Q: What does r2SCAN+rVV10 give for monoclinic Y₅Te₇ [C2/m, monoclinic]?
A: The cell volume V is 799.2 Å³, the number of formula units Z is 2 and the volume per atom is 33.30 Å³.

Task: estimate the HSE06+D3 result for orthorhombic boron monoselenide [Fmm2, orthorhombic].
Answer: conventional cell volume (Z = 8) 265.2 Å³

Task: estimate the r2SCAN+U result for tetragonal RbFePdF₆ [I4̄, tetragonal].
Answer: cell volume (18 atoms) 311.6 Å³

Q: What does DFT (PBEsol) give for orthorhombic ScRhGa [Pnma, orthorhombic]?
A: The conventional cell volume (12 atoms) is 199.2 Å³.

Task: estimate the r2SCAN meta-GGA result for tetragonal Pd₂Ge [I4/mmm, tetragonal].
Answer: unit-cell volume 98.64 Å³ and number of atoms in the cell 6

Task: estimate the MS-PBEl result for cubic HfPdPtAl [F4̄3m, cubic].
Answer: unit cell volume (Z = 4) 259.5 Å³

Q: What does r2SCAN meta-GGA give for rhombohedral GaTlF₆ [R3̄, rhombohedral]?
A: The cell volume V (hexagonal axes, Z = 3) is 318.4 Å³ and the volume per atom is 13.27 Å³.

Task: estimate the r2SCAN+U result for FeAuO2 [P63/mmc].
Answer: unit cell volume (Z = 2) 100.0 Å³ and volume per atom 12.50 Å³

Task: estimate the r2SCAN meta-GGA result for orthorhombic Ti₅Ge₄ [Pnma, orthorhombic].
Answer: unit cell volume 574.9 Å³ and number of formula units Z 4

Q: What does r2SCAN+rVV10 give for monoclinic C₈H₁₆N₆NiO₄ [P2₁/c, monoclinic]?
A: The volume of the conventional unit cell is 592.9 Å³ and the number of formula units Z is 2.

Q: What does DFT (PBEsol) give for tetragonal Pb₂ZrRuO₆ [I4mm, tetragonal]?
A: The unit cell volume (Z = 2) is 263.0 Å³.

Task: estimate the r2SCAN+rVV10 result for monoclinic BaSn₃O₄ [Cm, monoclinic].
Answer: volume of the conventional unit cell 289.0 Å³, number of atoms in the cell 16 and volume per atom 18.06 Å³

Q: What does r2SCAN meta-GGA give for orthorhombic CaNi₂O₅ [Pmmn, orthorhombic]?
A: The volume of the conventional unit cell (16 atoms) is 204.6 Å³.

Q: What does r2SCAN meta-GGA give for Ti5Al2C3 [R-3m]?
A: The cell volume (hexagonal axes) is 395.0 Å³ and the number of atoms in the cell is 30.

Q: What does r2SCAN meta-GGA give for tetragonal Cd₅Se₄Te [I4/mmm, tetragonal]?
A: The unit cell volume is 482.3 Å³ and the number of formula units Z is 2.

Task: estimate the PET-OMAD-S (machine-learned potential) result for trigonal MgCdHgS₃ [P3m1, trigonal].
Answer: volume of the unit cell (6 atoms) 145.0 Å³

Task: estimate the PET-MAD-S 1.6 (machine-learned potential) result for SrCa3Te4 [Cmmm].
Answer: unit cell volume 540.5 Å³ and number of atoms in the cell 16

Task: estimate the PET-MAD-S 1.6 (machine-learned potential) result for tetragonal dilithium cyanamide [I4/mmm, tetragonal].
Answer: unit cell volume (10 atoms) 116.7 Å³

Q: What does MACE-MPA-0+D3(BJ) (machine-learned potential) give for monoclinic ZrSn₂S₆ [C2/m, monoclinic]?
A: The unit cell volume is 398.8 Å³ and the number of formula units Z is 2.

Task: estimate the r2SCAN meta-GGA result for monoclinic Co₄Ge₆SnSi [Cm, monoclinic].
Answer: cell volume V (24 atoms) 347.7 Å³

Q: What does DFT (PBEsol) give for tetragonal CaCo₂B₂O [I4/mmm, tetragonal]?
A: The volume of the conventional unit cell is 121.4 Å³, the number of formula units Z is 2 and the volume per atom is 10.12 Å³.

Q: What does HSE06+D3 give for BiMgAsBr2 [R3m]?
A: The unit cell volume (hexagonal axes, 30 atoms) is 833.4 Å³ and the volume per atom is 27.78 Å³.

Q: What does r2SCAN meta-GGA give for monoclinic InAl₂CrS₆ [C2/c, monoclinic]?
A: The unit cell volume (40 atoms) is 807.6 Å³.

Task: estimate the r2SCAN+rVV10 result for Na2PTe3 [C2/m].
Answer: volume of the unit cell (24 atoms) 762.5 Å³